With r2SCAN meta-GGA, we obtain for ZnP (Pbca, orthorhombic) a volume of 17.2 Å^3/atom. Calculations on Au$_{2}$(SeO$_{3}$)$_{2}$(SeO$_{4}$) (Cmc2$_{1}$, orthorhombic) with r2SCAN+rVV10 yield an energy above the convex hull of 8 meV atom⁻¹, an energy of cohesion of 3.48 eV/atom, a theoretical density of 6.03 g/cm3 and a spin-orbit-corrected formation energy per atom of -0.539 eV/atom. With r2SCAN+rVV10, we obtain for pyroxene-type BiGaO$_{3}$ an E$_{f}$ of -1.74 eV/atom. Calculations on Mn$_{2}$Co$_{4}$GaSn (R$\bar{3}$m, rhombohedral) with r2SCAN meta-GGA yield a saturation magnetization of 1.15 T and a spin polarisation at the Fermi level of 13 %. Calculations on Fe$_{6}$O$_{5}$F$_{7}$ (P1, triclinic) with r2SCAN+U yield a d$_{NN}$(Fe–O) of 1.83 Å and a d$_{NN}$(Fe–F) of 1.96 Å. With r2SCAN+rVV10, we obtain for In$_{8}$As$_{7}$P (100) (F$\bar{4}$3m, cubic) (terminated by a half layer of In, with As$_{3}$P beneath, from the bulk band edges) a surface electron affinity χ of 4.55 eV. Calculations on Hf6ZrTi2 (P6/mmm) with r2SCAN meta-GGA yield an ε″ (interband, 0.5 eV) of 63, an ε″ (interband, 0.75 eV) of 53, an ε″ (interband, 1 eV) of 41, an ε″ (interband, 1.25 eV) of 29, an ε″ (interband, 1.5 eV) of 24 and an ε″ (interband, 2 eV) of 24. Calculations on trimanganese silicide (Mn$_{3}$Si) (Pmm2, orthorhombic) with r2SCAN meta-GGA yield an electron occupation of the 3d subshell per manganese atom of 5.7, a mean energy of the filled manganese 3d states measured from the Fermi level of -2.81 eV, an electron occupation of the 3p subshell per silicon atom of 3.3 and a mean energy of the filled silicon 3p states measured from the Fermi level of -4.25 eV.